First-principles data

r²SCAN+rVV10 predicts that LaNbS3 (space group Pnma) has a unit cell volume (20 atoms) of 431.0 Å³. DFT (PBEsol) predicts that MnFeZrGe2 (space group I-4m2) has a cell volume (Z = 2) of 147.7 Å³. PET-OMAD-S (machine-learned potential) predicts that Al3LaPd2 (space group P6/mmm, no. 191) has a unit cell volume of 109.3 Å³, a number of formula units Z of 1 and a volume per atom of 18.22 Å³. DFT (r2SCAN) gives S3Sb4Sc8 (space group R-3m, no. 166) a volume of the conventional unit cell (hexagonal axes, 45 atoms) of 1018 Å³. r²SCAN+rVV10 gives CdTe4Th5 (space group P4/mmm, no. 123) a volume of the conventional unit cell (Z = 1) of 284.1 Å³. rev-vdW-DF2 gives PtS6SnTa (space group P3m1, no. 156) a unit cell volume (Z = 1) of 183.5 Å³. DFT (r2SCAN) gives PtRh9V2 (space group P4/mmm, no. 123) a unit cell volume (12 atoms) of 164.0 Å³. PET-OMAD-S (machine-learned potential) gives NaScSe2 (space group R-3m) a volume of the unit cell (hexagonal axes) of 269.5 Å³ and a number of atoms in the cell of 12.